| compound | symmetry | theory | result |
|---|---|---|---|
| monoclinic C₆H₈Cl₂N₄S₂ | P2₁/c, No. 14 | r2SCAN + SOC | valence-band spin splitting 0.00 meV; spin-splitting parameter α of the valence band 0.00 eV Å; energy separation of the spin-split conduction bands 0.00 meV; conduction-band spin-splitting coefficient α 0.00 eV Å |
| triclinic CH₂N₄ | P1, No. 1 | r2SCAN + SOC | valence-band spin splitting 0.00 meV; energy separation of the spin-split conduction bands 0.00 meV |
| cubic Fr₃AlH₆ | Fm-3m, No. 225 | r2SCAN + SOC | valence-band spin splitting 0.00 meV; spin-splitting parameter α of the valence band 0.00 eV Å; energy separation of the spin-split conduction bands 0.00 meV; conduction-band spin-splitting coefficient α 0.00 eV Å |
| orthorhombic PdSeS | P2₁2₁2₁, No. 19 | r2SCAN + SOC | valence-band spin splitting 0.00 meV; spin-splitting parameter α of the valence band 0.07 eV Å; energy separation of the spin-split conduction bands 9 meV |
| monoclinic C₅H₈N₂ | P2₁/c, No. 14 | r2SCAN + SOC | valence-band spin splitting 0.00 meV; spin-splitting parameter α of the valence band 0.00 eV Å; energy separation of the spin-split conduction bands 0.00 meV; conduction-band spin-splitting coefficient α 0.00 eV Å |
| monoclinic KAg₂GaF₆ | P2₁/c, No. 14 | r2SCAN + SOC | valence-band spin splitting 0.00 meV; spin-splitting parameter α of the valence band 0.00 eV Å; energy separation of the spin-split conduction bands 0.00 meV; conduction-band spin-splitting coefficient α 0.00 eV Å |
| trigonal Ba₃SrNb₂O₉ | P-3m1, No. 164 | r2SCAN + SOC | valence-band spin splitting 0.00 meV; spin-splitting parameter α of the valence band 0.00 eV Å; spin-orbit split-off energy of the conduction band 0.068 eV; energy separation of the spin-split conduction bands 0.00 meV; conduction-band spin-splitting coefficient α 0.00 eV Å |
| monoclinic C₁₀H₁₀Cl₂N₆O₂Zn | P2₁/m, No. 11 | r2SCAN + SOC | valence-band spin splitting 0.00 meV; spin-splitting parameter α of the valence band 0.00 eV Å; energy separation of the spin-split conduction bands 0.00 meV; conduction-band spin-splitting coefficient α 0.00 eV Å |